DFT results

With r2SCAN, we obtain for FePdAu in I4mm a mean atomic volume of 15.0 Å^3/atom.